Computed values

Crystal  Space group  Case  Functional  r2SCAN+rVV10 work of adhesion W_ad with Cu(111) [J/m2]
CN₂V₆  P312  partner: Cu(111), face: (0 0 1)  r2SCAN+rVV10  4.52